compound & symmetry & system & method & remark & result \\
\hline
BiGa8As7 & F-43m, No. 216 & conduction-band electrons & r2SCAN + spin-orbit coupling & The undoped crystal's own electrons and holes change the coefficient by 10 μV/K or more up to 10¹⁸ per cm³ at 300 K, up to 10¹⁸ at 600 K and up to 10¹⁹ at 900 K, and the second set's often at heavier doping and lower temperature too. Those values hang on the gap, and on giving electrons and holes the same relaxation time. r2SCAN can close a real gap & Seebeck coefficient S at T = 900 K and doping concentration 1e+18 cm⁻³ -69 μV K⁻¹; Seebeck coefficient S at T = 900 K and doping concentration 1e+19 cm⁻³ -114 μV K⁻¹ \\
WZn2SrN4 & I-42m, No. 121 & conduction-band electrons & HSE06 + spin-orbit coupling & - & Seebeck coefficient S at T = 900 K and doping concentration 1e+18 cm⁻³ -663 μV K⁻¹; Seebeck coefficient S at T = 900 K and doping concentration 1e+19 cm⁻³ -466 μV K⁻¹; Seebeck coefficient S at T = 900 K and doping concentration 1e+20 cm⁻³ -275 μV K⁻¹; Seebeck coefficient S at T = 900 K and doping concentration 1e+21 cm⁻³ -114 μV K⁻¹ \\
TiHfO4 & I41md, No. 109 & p-type conduction & HSE06 + spin-orbit coupling & - & Seebeck coefficient S at T = 900 K and doping concentration 1e+18 cm⁻³ 725 μV K⁻¹; Seebeck coefficient S at T = 900 K and doping concentration 1e+19 cm⁻³ 527 μV K⁻¹; Seebeck coefficient S at T = 900 K and doping concentration 1e+20 cm⁻³ 331 μV K⁻¹; Seebeck coefficient S at T = 900 K and doping concentration 1e+21 cm⁻³ 153 μV K⁻¹ \\
AgLaBaO3 & P21/m, No. 11 & p-type conduction & r2SCAN + spin-orbit coupling & - & Seebeck coefficient S at T = 900 K and doping concentration 1e+18 cm⁻³ 861 μV K⁻¹; Seebeck coefficient S at T = 900 K and doping concentration 1e+19 cm⁻³ 663 μV K⁻¹; Seebeck coefficient S at T = 900 K and doping concentration 1e+20 cm⁻³ 465 μV K⁻¹; Seebeck coefficient S at T = 900 K and doping concentration 1e+21 cm⁻³ 268 μV K⁻¹ \\
CdHg2Te3 & Cc, No. 9 & conduction-band electrons & HSE06 + spin-orbit coupling & - & Seebeck coefficient S at T = 900 K and doping concentration 1e+18 cm⁻³ -118 μV K⁻¹; Seebeck coefficient S at T = 900 K and doping concentration 1e+19 cm⁻³ -103 μV K⁻¹ \\
Sn3As2Te2S4 & R-3m, No. 166 & p-type conduction & r2SCAN + spin-orbit coupling & The undoped crystal's own electrons and holes change the coefficient by 10 μV/K or more up to 10¹⁸ per cm³ at 300 K, up to 10¹⁹ at 600 K and up to 10²⁰ at 900 K, and the second set's often at heavier doping and lower temperature too. Those values hang on the gap, and on giving electrons and holes the same relaxation time. r2SCAN usually makes a gap too narrow. HSE06 gives these bands a gap of 0.18 eV & Seebeck coefficient S at T = 900 K and doping concentration 1e+18 cm⁻³ 63 μV K⁻¹; Seebeck coefficient S at T = 900 K and doping concentration 1e+19 cm⁻³ 87 μV K⁻¹; Seebeck coefficient S at T = 900 K and doping concentration 1e+20 cm⁻³ 190 μV K⁻¹ \\
ilmenite NaBiO3 & R-3 & electrons & HSE06 + spin-orbit coupling & - & Seebeck coefficient S at T = 900 K and doping concentration 1e+18 cm⁻³ -521 μV K⁻¹; Seebeck coefficient S at T = 900 K and doping concentration 1e+19 cm⁻³ -325 μV K⁻¹; Seebeck coefficient S at T = 900 K and doping concentration 1e+20 cm⁻³ -147 μV K⁻¹ \\
InIrLi2 & F-43m, No. 216 & p-type conduction & r2SCAN + spin-orbit coupling & The undoped crystal's own electrons and holes change the coefficient by 10 μV/K or more up to 10²¹ per cm³ at 300 K, up to 10²¹ at 600 K and up to 10²¹ at 900 K, and the second set's often at heavier doping and lower temperature too. Those values, of which some even have their sign reversed, hang on the overlap, and on giving electrons and holes the same relaxation time. HSE06 gives these bands no gap & Seebeck coefficient S at T = 900 K and doping concentration 1e+18 cm⁻³ -15 μV K⁻¹; Seebeck coefficient S at T = 900 K and doping concentration 1e+19 cm⁻³ -15 μV K⁻¹; Seebeck coefficient S at T = 900 K and doping concentration 1e+20 cm⁻³ -15 μV K⁻¹; Seebeck coefficient S at T = 900 K and doping concentration 1e+21 cm⁻³ -17 μV K⁻¹ \\
CuCaAs & P63/mmc, No. 194 & p-type conduction & HSE06 + spin-orbit coupling & - & Seebeck coefficient S at T = 900 K and doping concentration 1e+18 cm⁻³ 158 μV K⁻¹; Seebeck coefficient S at T = 900 K and doping concentration 1e+19 cm⁻³ 246 μV K⁻¹; Seebeck coefficient S at T = 900 K and doping concentration 1e+20 cm⁻³ 146 μV K⁻¹ \\
Ag2HgSiSeS3 & Cm & electrons & r2SCAN + spin-orbit coupling & The undoped crystal's own electrons and holes change the coefficient by 10 μV/K or more up to 10¹⁸ per cm³ at 900 K, and the second set's often at heavier doping and lower temperature too. Those values hang on the gap, and on giving electrons and holes the same relaxation time. r2SCAN usually makes a gap too narrow. HSE06 gives these bands a gap of 1.33 eV & Seebeck coefficient S at T = 900 K and doping concentration 1e+18 cm⁻³ -335 μV K⁻¹; Seebeck coefficient S at T = 900 K and doping concentration 1e+19 cm⁻³ -248 μV K⁻¹; Seebeck coefficient S at T = 900 K and doping concentration 1e+20 cm⁻³ -118 μV K⁻¹ \\
ScY2LaSe6 & R3, No. 146 & conduction-band electrons & HSE06 + spin-orbit coupling & - & Seebeck coefficient S at T = 900 K and doping concentration 1e+18 cm⁻³ -790 μV K⁻¹; Seebeck coefficient S at T = 900 K and doping concentration 1e+19 cm⁻³ -592 μV K⁻¹; Seebeck coefficient S at T = 900 K and doping concentration 1e+20 cm⁻³ -393 μV K⁻¹; Seebeck coefficient S at T = 900 K and doping concentration 1e+21 cm⁻³ -198 μV K⁻¹ \\
β-InSe & P63/mmc & holes & r2SCAN + spin-orbit coupling & The undoped crystal's own electrons and holes change the coefficient by 10 μV/K or more up to 10¹⁸ per cm³ at 900 K, and the second set's often at heavier doping and lower temperature too. Those values hang on the gap, and on giving electrons and holes the same relaxation time. r2SCAN usually makes a gap too narrow. HSE06 gives these bands a gap of 1.18 eV & Seebeck coefficient S at T = 900 K and doping concentration 1e+18 cm⁻³ 536 μV K⁻¹; Seebeck coefficient S at T = 900 K and doping concentration 1e+19 cm⁻³ 368 μV K⁻¹; Seebeck coefficient S at T = 900 K and doping concentration 1e+20 cm⁻³ 178 μV K⁻¹ \\
BeSnAsP & Cc & electrons & r2SCAN + spin-orbit coupling & The undoped crystal's own electrons and holes change the coefficient by 10 μV/K or more up to 10¹⁸ per cm³ at 900 K, and the second set's often at heavier doping and lower temperature too. Those values hang on the gap, and on giving electrons and holes the same relaxation time. r2SCAN usually makes a gap too narrow. HSE06 gives these bands a gap of 1.34 eV & Seebeck coefficient S at T = 900 K and doping concentration 1e+18 cm⁻³ -583 μV K⁻¹; Seebeck coefficient S at T = 900 K and doping concentration 1e+19 cm⁻³ -425 μV K⁻¹; Seebeck coefficient S at T = 900 K and doping concentration 1e+20 cm⁻³ -241 μV K⁻¹; Seebeck coefficient S at T = 900 K and doping concentration 1e+21 cm⁻³ -123 μV K⁻¹ \\
ZrCuKS3 & Cmcm, No. 63 & p-type conduction & HSE06 + spin-orbit coupling & - & Seebeck coefficient S at T = 900 K and doping concentration 1e+18 cm⁻³ 638 μV K⁻¹; Seebeck coefficient S at T = 900 K and doping concentration 1e+19 cm⁻³ 440 μV K⁻¹; Seebeck coefficient S at T = 900 K and doping concentration 1e+20 cm⁻³ 246 μV K⁻¹; Seebeck coefficient S at T = 900 K and doping concentration 1e+21 cm⁻³ 91 μV K⁻¹ \\
Ga5As2PS3 & Pmm2, No. 25 & conduction-band electrons & r2SCAN + spin-orbit coupling & - & Seebeck coefficient S at T = 900 K and doping concentration 1e+18 cm⁻³ -528 μV K⁻¹; Seebeck coefficient S at T = 900 K and doping concentration 1e+19 cm⁻³ -336 μV K⁻¹; Seebeck coefficient S at T = 900 K and doping concentration 1e+20 cm⁻³ -174 μV K⁻¹ \\
CuBC4N4 & P-43m, No. 215 & conduction-band electrons & r2SCAN + spin-orbit coupling & - & Seebeck coefficient S at T = 900 K and doping concentration 1e+18 cm⁻³ -888 μV K⁻¹; Seebeck coefficient S at T = 900 K and doping concentration 1e+19 cm⁻³ -690 μV K⁻¹; Seebeck coefficient S at T = 900 K and doping concentration 1e+20 cm⁻³ -491 μV K⁻¹; Seebeck coefficient S at T = 900 K and doping concentration 1e+21 cm⁻³ -293 μV K⁻¹ \\